First-principles data

compound & space group & functional & specific isochoric heat capacity c$_v$ at T = 298 K [J g⁻¹ K⁻¹] \\
\hline
löllingite-type RuAs$_2$ & - & r2SCAN & 0.273 \\
Mg$_4$Nb$_2$O$_9$ & P$\bar{3}$c1, No. 165 & r2SCAN & 0.647 \\
SrCaO$_2$ & R$\bar{3}$m, No. 166 & r2SCAN & 0.545 \\
beta-BaMo$_2$TeO$_9$ & - & r2SCAN & 0.406 \\
CsAuS & Cmcm & r2SCAN+rVV10 & 0.196 \\
ZnMnF6 & R-3 & r2SCAN+U & 0.686 \\
Sm$_4$N$_2$S$_3$ & C2/m, No. 12 & r2SCAN & 0.272 \\
rocksalt CaPo & - & r2SCAN+rVV10 & 0.195 \\
MgGa$_2$Te$_4$ & I$\bar{4}$2m, No. 121 & r2SCAN+rVV10 & 0.247 \\
BaSi(PO4)2 & C2/m & r2SCAN & 0.521 \\
Ba$_6$Te$_3$SeS$_2$ & C2/m, No. 12 & r2SCAN+rVV10 & 0.217 \\
LiSrFeF$_6$ & P2$_1$/c, No. 14 & r2SCAN+U & 0.721 \\
LiCrCl$_4$ & Imma, No. 74 & r2SCAN+U & 0.676 \\
Gd$_3$AuO$_6$ & P$\bar{1}$, No. 2 & r2SCAN & 0.266 \\
Sr$_3$P$_2$ & I$\bar{4}$2d, No. 122 & r2SCAN+rVV10 & 0.366 \\
C12H14CuN4O5 & C2 & r2SCAN+rVV10 & 1.01 \\
Ag$_2$Al$_2$Te$_3$Se & C2, No. 5 & r2SCAN+rVV10 & 0.256 \\
ZnVSF$_5$ & P$\bar{1}$, No. 2 & r2SCAN+U & 0.687 \\
MnSbO4 & Cmmm & r2SCAN+U & 0.450 \\
MnTaO$_4$ & C2/m, No. 12 & r2SCAN+U & 0.374 \\
AgCrF$_4$ & P2$_1$/c, No. 14 & r2SCAN+U & 0.533 \\
K4GeO4 & P-1 & r2SCAN & 0.651 \\
AlPoBr & P2$_1$/c, No. 14 & r2SCAN+rVV10 & 0.221 \\
NaLiSiF$_6$ & P312, No. 149 & r2SCAN & 0.988 \\
MgZnO2 & R-3m & r2SCAN & 0.651 \\
TlSmW$_2$O$_8$ & C2/c, No. 15 & r2SCAN & 0.268 \\
NH$_4$LiBeF$_4$ & Pna2$_1$, No. 33 & r2SCAN & 1.40 \\
CdI2-type TiCl$_2$ & - & r2SCAN+U+rVV10 & 0.582 \\
LiCrMo2O8 & P-1 & r2SCAN+U & 0.576 \\
MgBe$_2$P$_2$ & P$\bar{3}$m1, No. 164 & r2SCAN & 0.954 \\
K$_3$OCl & Pnma, No. 62 & r2SCAN+rVV10 & 0.702 \\
BaAu2O4 & I41/a & r2SCAN & 0.234 \\